## amorphous Al69Si31 oxynitride with 32% N
r2SCAN+rVV10 results
remark: a learned potential made the glass
isochoric specific heat capacity from harmonic phonons at 100 K: 0.210 J/(g K)
isochoric specific heat capacity from harmonic phonons at 150 K: 0.377 J/(g K)
isochoric specific heat capacity from harmonic phonons at 200 K: 0.527 J/(g K)
isochoric specific heat capacity from harmonic phonons at 250 K: 0.654 J/(g K)
isochoric specific heat capacity from harmonic phonons at room temperature: 0.757 J/(g K)
isochoric specific heat capacity from harmonic phonons at 400 K: 0.903 J/(g K)

## amorphous GeTeSe (atomic ratio Ge:Te:Se = 37:50:13)
r2SCAN+rVV10 results
remark: a learned potential made the glass
isochoric specific heat capacity from harmonic phonons at 100 K: 0.190 J/(g K)
isochoric specific heat capacity from harmonic phonons at 150 K: 0.217 J/(g K)
isochoric specific heat capacity from harmonic phonons at 200 K: 0.229 J/(g K)
isochoric specific heat capacity from harmonic phonons at 250 K: 0.235 J/(g K)
isochoric specific heat capacity from harmonic phonons at room temperature: 0.238 J/(g K)
isochoric specific heat capacity from harmonic phonons at 400 K: 0.242 J/(g K)